First-principles data

compound & symmetry & functional & cell volume [Å³] & number of atoms in the cell & volume per atom [Å³] \\
\hline
LaTb3Cr4O12 & Pm & r²SCAN+U & 224.8 & 20 & 11.24 \\